First-principles data

Formula, Symmetry, Method, Result
La2Fe2Al, "Cmmm, #65", r2SCAN meta-GGA, energy above the convex hull 232 meV per atom; atomisation energy per atom 4.12 eV per atom; D(EF) 0.66 per eV per atom; unrenormalised electronic heat capacity coefficient 7.75 mJ/(mol K²); theoretical density 5.99 g cm⁻³
anti-Th3P4-type Nd4Bi3, -, r2SCAN+rVV10, energy above the convex hull 26 meV per atom; D(EF) 0.80 per eV per atom; unrenormalised electronic heat capacity coefficient 13.16 mJ/(mol K²); theoretical density 8.93 g cm⁻³; net non-4f magnetic moment 2.42 μB per formula unit; SOC-corrected formation energy -1.024 eV per atom
Rb3Cu2Br2Cl5, I4/mmm, r2SCAN+rVV10, energy above the convex hull 17 meV per atom; atomisation energy per atom 3.17 eV per atom; D(EF) 0.20 per eV per atom; unrenormalised electronic heat capacity coefficient 5.8 mJ/(mol K²); theoretical density 3.87 g cm⁻³
CuNi2Co3S8, R3m, r2SCAN meta-GGA, energy above the convex hull 4 meV per atom; atomisation energy per atom 4.16 eV per atom; D(EF) 0.49 per eV per atom; unrenormalised electronic heat capacity coefficient 16.4 mJ/(mol K²); theoretical density 4.93 g cm⁻³